Calculated properties

r²SCAN shifted to the HSE06 gap run on CaLa2RuO6 in P21/c finished: 589 nm refractive index along an indicatrix axis inclined at 16° to a = 2.77, refractive index for 589 nm light polarised parallel to the b-axis = 3.38, refractive index at 18° from [001] at a wavelength of 589 nm = 3.41